1. Ba2Bi2O2Te3 in C2/m: r²SCAN+rVV10 lattice vibrational entropy at 50 K 74.7 J/(mol K), lattice vibrational entropy at 100 K 171.0 J/(mol K), lattice vibrational entropy at 200 K 297.9 J/(mol K), lattice vibrational entropy at 298 K 380.7 J/(mol K), lattice vibrational entropy at 600 K 531.9 J/(mol K), lattice vibrational entropy at 1000 K 645.3 J/(mol K)
2. SrCaPd2In4 in Amm2: r2SCAN energy above the hull (EAH) 4 meV per atom, cohesive energy 3.41 eV atom⁻¹, DOS at the Fermi level 0.36 per eV per atom, band-structure Sommerfeld coefficient γ_band 6.80 mJ/(mol K²), ρ 7.02 g cm⁻³
3. Ge1 O8 Sr1 V2 in C2/c: r2SCAN Cv(50 K) 35 J/(mol K), Cv(100 K) 91 J/(mol K), Cv(200 K) 172 J/(mol K), Cv(298 K) 216 J/(mol K), Cv(600 K) 270 J/(mol K), Cv(1000 K) 288 J/(mol K)
4. Ba3 O9 Re2 Sr1 in P6_3/m: r2SCAN Cv(50 K) 86 J/(mol K), Cv(100 K) 171 J/(mol K), Cv(200 K) 266 J/(mol K), Cv(298 K) 310 J/(mol K), Cv(600 K) 356 J/(mol K), Cv(1000 K) 368 J/(mol K)
5. Co1 Ga3 Ti2 in P4/mmm: PBEsol+DMFT electronic specific heat coefficient Cel/T 22.140 mJ/(mol K²)
6. O5 Pu2 S2 Ti2 in I4/mmm: r2SCAN energy above the hull (EAH) 0.0 meV per atom, cohesive energy 6.33 eV atom⁻¹, DOS at the Fermi level 0.07 per eV per atom, band-structure Sommerfeld coefficient γ_band 1.9 mJ/(mol K²), ρ 7.18 g cm⁻³, E_form (SOC) -3.047 eV atom⁻¹
7. Br4 Cs2 I2 Pd1 in I4/mmm: r²SCAN+rVV10 Cv(50 K) 142.2 J/(mol K), Cv(100 K) 189.9 J/(mol K), Cv(200 K) 214.2 J/(mol K), Cv(298 K) 219.6 J/(mol K), Cv(600 K) 223.2 J/(mol K), Cv(1000 K) 224.1 J/(mol K)
8. In1 O2 Ti4 Zn1 in P-6m2, biaxially strained by +1.2% in the (10-10) plane: PBEsol+DMFT electronic specific heat coefficient Cel/T 21.496 mJ/(mol K²)
9. Co4 Re1 Y1 in F-43m: PBEsol+DMFT electronic specific heat coefficient Cel/T 40.542 mJ/(mol K²)
10. ordered MnHg0.5Cd0.5 in P4/mmm: r²SCAN, harmonic, at constant volume harmonic heat capacity at 298 K by r2SCAN 48.4 J/(mol K)
11. O2 Sc2 Te1 in P-3m1: PET-OMAD-S (machine-learned potential) lowest zone-center optical phonon frequency (negative if imaginary) 111.2 cm^-1, mean linear thermal expansivity at 300 K 10.72 10⁻⁶/K, linear thermal expansion coefficient perpendicular to the c axis at 300 K 5.845 10⁻⁶/K, linear thermal expansivity along c at 300 K 20.48 10⁻⁶/K, Grüneisen coefficient at a temperature of 300 K 1.742, Cp at 300 K 107.45 J/(mol K)
12. In3 Sr1 in Cmcm: r2SCAN energy above the hull (EAH) 47 meV per atom, cohesive energy 2.69 eV atom⁻¹, DOS at the Fermi level 0.34 per eV per atom, band-structure Sommerfeld coefficient γ_band 3.20 mJ/(mol K²), ρ 6.20 g cm⁻³
13. AuGa2 with Cu substituted for 1 of the 7 Au atoms and In for 6 of the 14 Ga atoms: r2SCAN volume change vs. the unreacted elements 0.509 %, formation enthalpy ΔHf -0.216 eV/atom, E_hull (compound itself excluded from the hull) 0.026 eV/atom
14. Pd2 Ru1 Y3 in P4/mmm: r2SCAN energy above the hull (EAH) 11 meV per atom, cohesive energy 5.22 eV atom⁻¹, DOS at the Fermi level 0.44 per eV per atom, band-structure Sommerfeld coefficient γ_band 6.18 mJ/(mol K²), ρ 7.75 g cm⁻³
15. B20 CrGe in P213: PBEsol+DMFT electronic specific heat coefficient Cel/T 13.390 mJ/(mol K²)
16. Nb2V4C3S3 in C2/c: r2SCAN energy above the hull (EAH) 114 meV per atom, cohesive energy 6.14 eV atom⁻¹, DOS at the Fermi level 0.46 per eV per atom, band-structure Sommerfeld coefficient γ_band 13.0 mJ/(mol K²), ρ 5.88 g cm⁻³
17. Al2 Au1 Y2 in C2/m: r2SCAN energy above the hull (EAH) 24 meV per atom, cohesive energy 4.48 eV atom⁻¹, DOS at the Fermi level 0.51 per eV per atom, band-structure Sommerfeld coefficient γ_band 6.00 mJ/(mol K²), ρ 6.29 g cm⁻³, E_form (SOC) -0.728 eV atom⁻¹
18. Fe1 O6 Sb2 in P4_2/mnm: r²SCAN+U lattice vibrational entropy at 50 K 5.4 J/(mol K), lattice vibrational entropy at 100 K 29.7 J/(mol K), lattice vibrational entropy at 200 K 93.6 J/(mol K), lattice vibrational entropy at 298 K 152.1 J/(mol K), lattice vibrational entropy at 600 K 283.5 J/(mol K), lattice vibrational entropy at 1000 K 392.4 J/(mol K)
19. Fe1 Ge4 La2 Pt3 in P-4m2: r2SCAN energy above the hull (EAH) 28 meV per atom, cohesive energy 5.41 eV atom⁻¹, DOS at the Fermi level 0.44 per eV per atom, band-structure Sommerfeld coefficient γ_band 10.3 mJ/(mol K²), ρ 10.43 g cm⁻³, E_form (SOC) -0.891 eV atom⁻¹
20. La3 Ni2 Pt13 in P6/mmm: r2SCAN energy above the hull (EAH) 0.0 meV per atom, cohesive energy 6.07 eV atom⁻¹, DOS at the Fermi level 0.68 per eV per atom, band-structure Sommerfeld coefficient γ_band 29.0 mJ/(mol K²), ρ 15.69 g cm⁻³, E_form (SOC) -0.770 eV atom⁻¹
21. Au3 Zr4 in I4/mmm: r²SCAN, harmonic, at constant volume harmonic heat capacity at 298 K by r2SCAN 168.7 J/(mol K)
22. Ni3 Pt4 in I4/mmm, double counting: fixed, bands: r2scan, kelvin: 600: r²SCAN+DMFT at 600 K with a fixed double counting DMFT magnetic-ion character of the band-edge states (lesser of the two edge values, 0 if there is no gap or a broad band defines it) 0.00 %, electronic heat capacity coefficient by DMFT 43.4 mJ/(mol K²)
23. Au1 Cu1 In2 Pd2 Zr2 in P-4m2: r2SCAN energy above the hull (EAH) 32 meV per atom, cohesive energy 4.55 eV atom⁻¹, DOS at the Fermi level 0.39 per eV per atom, band-structure Sommerfeld coefficient γ_band 7.36 mJ/(mol K²), ρ 10.29 g cm⁻³, E_form (SOC) -0.589 eV atom⁻¹
24. C1 N1 Zr2 in R-3m: PBEsol lowest zone-center optical phonon frequency (negative if imaginary) 172.9 cm^-1, mean linear thermal expansivity at 300 K 5.779 10⁻⁶/K, linear thermal expansion coefficient perpendicular to the c axis at 300 K 5.774 10⁻⁶/K, linear thermal expansivity along c at 300 K 5.790 10⁻⁶/K, Grüneisen coefficient at a temperature of 300 K 1.673, Cp at 300 K 78.16 J/(mol K)